First-principles data

4H-SnS2 (P63mc); r2SCAN and r2SCAN+rVV10 (remark: signs depend on the cell's orientation); Pockels coefficient (r51): 1.00 pm/V; Pockels coefficient (r33): 0.96 pm/V; Pockels coefficient (r13): 0.67 pm/V
In2TeS5 (P1); r2SCAN and r2SCAN+rVV10 (remark: signs depend on the cell's orientation); Pockels coefficient (r13): 5.90 pm/V; Pockels coefficient (r31): 5.40 pm/V; Pockels coefficient (r53): 5.34 pm/V; Pockels coefficient (r33): -3.02 pm/V; Pockels coefficient (r11): 2.36 pm/V; Pockels coefficient (r23): 2.28 pm/V